## tetragonal InGaSb₂(100) [zincblende (110)] contacted by orthorhombic Ti₃B₄(001)
r²SCAN+rVV10 with HSE06 band edges results
remark: this method failed a lab check: a barrier's change between two metals on one substrate
barrier height ΦBn: 0.08 eV
barrier height ΦBp: 0.03 eV